Within r²SCAN, orthorhombic La₁₂Co₅In (space group Immm, No. 71) is found to have a formation enthalpy of -0.10 eV/atom.
glaserite-type K₃TmV₂O₈ was studied in r²SCAN, where its formation enthalpy equals -2.83 eV/atom.
cubic Hg₃Tl (space group Pm3̄m, No. 221) was studied in r²SCAN, where its formation enthalpy equals -0.04 eV/atom.
monoclinic MgSc₂ZrSe₆ (space group C2, No. 5) (ISPIN = 1) was studied in r²SCAN+rVV10, where its formation enthalpy equals -1.69 eV/atom.
Within GGA-PBEsol, orthorhombic HoCoO₃ (space group Pnma, No. 62) is found to have a formation enthalpy of -2.42 eV/atom.
brownmillerite-type Ca₂CoAlO₅ was studied in r²SCAN+U, where its formation enthalpy equals -2.75 eV/atom.
Within r²SCAN, trigonal Ti₅TaSiC₃ (space group P3m1, No. 156) is found to have a formation enthalpy of -0.60 eV/atom.
hexagonal ScFe₃Ge₂ (space group P6/mmm, No. 191) was studied in r²SCAN, where its formation enthalpy equals -0.27 eV/atom.